At the r2SCAN level, Hf<sub>4</sub>CoPdP<sub>2</sub> (space group No. 6) shows a net magnetization of 0.00 μB/atom.
At the r2SCAN level, Y<sub>3</sub>MnRh<sub>8</sub> (space group No. 160) shows a net magnetization of 0.00 μB/atom.